At the DFT (LDA) level, triclinic IBr3 in P-1, triclinic (at 3 GPa) shows a softest optical mode frequency at q = 0 (negative if unstable) of 43.68 cm^-1.

At the SG4 level, rhombohedral KGeBi in R3m, rhombohedral shows a softest optical mode frequency at q = 0 (negative if unstable) of 79.18 cm^-1.

At the DFT-r2SCAN level, monoclinic AuMnO2 in C2/m, monoclinic (on the lattice of AgMnO2) shows a softest optical mode frequency at q = 0 (negative if unstable) of 99.55 cm^-1.

At the DFT-PBEsol level, hexagonal SrCuBi in P6_3/mmc, hexagonal shows a softest optical mode frequency at q = 0 (negative if unstable) of 45.08 cm^-1.

According to DFT-r2SCAN, wurtzite boron nitride (+1.5% shear strain between [11-20] and [1-100]) has a softest optical mode frequency at q = 0 (negative if unstable) of 486.5 cm^-1.

At the r²SCAN+D3(BJ)-ATM level, orthorhombic Rb2PdOSe in Imm2, orthorhombic shows a softest optical mode frequency at q = 0 (negative if unstable) of 52.84 cm^-1 and a static refractive index n(0) averaged over directions of 2.235.

According to MACE-MPA-0 (machine-learned potential), orthorhombic Mn5Fe6Si in Immm, orthorhombic has a softest optical mode frequency at q = 0 (negative if unstable) of 78.14 cm^-1.

At the DFT-PBEsol level, cubic Sr2ScNbO6 in Fm-3m, cubic (on the lattice of Ba2ScNbO6) shows a softest optical mode frequency at q = 0 (negative if unstable) of -139.1 cm^-1.

At the SevenNet-l3i5 (machine-learned potential) level, cubic Ca2AuCu in Fm-3m, cubic shows a softest optical mode frequency at q = 0 (negative if unstable) of 47.46 cm^-1.

At the DFT-HSE06 level, hexagonal KCdP in P6_3/mmc, hexagonal shows a softest optical mode frequency at q = 0 (negative if unstable) of 47.16 cm^-1.

According to PET-OMAD-S (machine-learned potential), In3Al2AsSb4 in R3m has a softest optical mode frequency at q = 0 (negative if unstable) of 28.13 cm^-1.

At the DFT-HSE06 level, CdAs2 in I4122 shows a softest optical mode frequency at q = 0 (negative if unstable) of 53.00 cm^-1.

At the DFT-HSE06 level, PtLiAgSb in F-43m (on the lattice of PtPdAgSb) shows a softest optical mode frequency at q = 0 (negative if unstable) of 96.46 cm^-1.

At the DFT-r2SCAN level, monoclinic Sr2ThAg2S5 in C2/m, monoclinic shows a softest optical mode frequency at q = 0 (negative if unstable) of 34.86 cm^-1.

According to DFT (LDA), Sb3GaP4 in P3m1 (remark: doubtful: it relaxed to a cell whose proportions differ from the given one's by over 8%) has a softest optical mode frequency at q = 0 (negative if unstable) of -26.14 cm^-1.

According to HISS, cubic VMnIn2 in F-43m, cubic has a softest optical mode frequency at q = 0 (negative if unstable) of -236.1 cm^-1.

According to r²SCAN+D3(BJ), layered perovskite NaLaTiO4 has a softest optical mode frequency at q = 0 (negative if unstable) of 69.60 cm^-1, a one-third of the trace of the high-frequency dielectric tensor of 4.220, a static refractive index n(0) averaged over directions of 2.054 and a birefringence Δn (ne − no) of -0.100.

At the DFT-PBEsol level, trigonal BaScHg2Al2 in P-3m1, trigonal shows a softest optical mode frequency at q = 0 (negative if unstable) of 59.47 cm^-1.

According to PET-MAD-S 1.6 (machine-learned potential), CsRbSr2As2 in P4mm has a softest optical mode frequency at q = 0 (negative if unstable) of 29.78 cm^-1.

According to DFT-HSE06, orthorhombic MgHgTe2 in Pmn2_1, orthorhombic (at 3 GPa) has a softest optical mode frequency at q = 0 (negative if unstable) of 19.09 cm^-1.

At the SevenNet-l3i5 (machine-learned potential) level, Pd3Nb2O8 in P-1 shows a softest optical mode frequency at q = 0 (negative if unstable) of 73.13 cm^-1.

At the DFT-PBEsol level, orthorhombic CaNiAg in Imma, orthorhombic shows a softest optical mode frequency at q = 0 (negative if unstable) of 75.43 cm^-1, an electron-phonon interaction constant lambda of 0.170 and a 300 K electron mean free path of 12.62 nm.

According to rVV10, Cu2VTeS3 in Cm has a softest optical mode frequency at q = 0 (negative if unstable) of 72.14 cm^-1.

At the DFT-r2SCAN level, tetragonal VCo3Al2 in P4/mmm, tetragonal (-1.2% uniaxial strain along [001]) shows a softest optical mode frequency at q = 0 (negative if unstable) of 150.1 cm^-1.

According to DFT-r2SCAN, orthorhombic Y2AuGe in Amm2, orthorhombic has a softest optical mode frequency at q = 0 (negative if unstable) of 85.01 cm^-1.

According to HISS, LaAg2GeSi in I4mm (-1.2% biaxial strain in the (001) plane) has a softest optical mode frequency at q = 0 (negative if unstable) of 98.68 cm^-1.

According to DFT-r2SCAN, tetragonal Ca2ScO3Cl in P4/nmm, tetragonal (on the lattice of Sr2ScO3Cl) has a softest optical mode frequency at q = 0 (negative if unstable) of -123.0 cm^-1, a one-third of the trace of the high-frequency dielectric tensor of 3.454, a static refractive index n(0) averaged over directions of 1.859 and a birefringence Δn (ne − no) of -0.038.

According to DFT-r2SCAN, monoclinic Pb4Cd2S3Se3 in C2/m, monoclinic has a softest optical mode frequency at q = 0 (negative if unstable) of -40.61 cm^-1.

According to SevenNet-0 (machine-learned potential), orthorhombic La4O4TeS in Cmmm, orthorhombic has a softest optical mode frequency at q = 0 (negative if unstable) of -34.22 cm^-1.

At the DFT-PBEsol level, tetragonal SrPtGa3 in I4mm, tetragonal shows a softest optical mode frequency at q = 0 (negative if unstable) of 71.91 cm^-1, a basal-plane resistivity due to electron-phonon scattering at room temperature of 17.10 μΩ-cm, a phonon-limited resistivity along the c axis at room temperature of 24.09 μΩ-cm, an electron-phonon interaction constant lambda of 0.523 and a 300 K electron mean free path of 7.191 nm.

According to PET-OMat-S (machine-learned potential), rhombohedral SrNiCu2 in R3m, rhombohedral has a softest optical mode frequency at q = 0 (negative if unstable) of 66.74 cm^-1.

According to DFT-HSE06, cubic NbFe2In in Fm-3m, cubic (+2% biaxial strain in the (110) plane) has a softest optical mode frequency at q = 0 (negative if unstable) of 168.6 cm^-1.